## ordered Ga₀.₂In₀.₈N (space group I4̄m2, #119)
DFT-HSE06 results
minimum optical phonon frequency ω_min at the Γ point (imaginary modes negative): 84.50 1/cm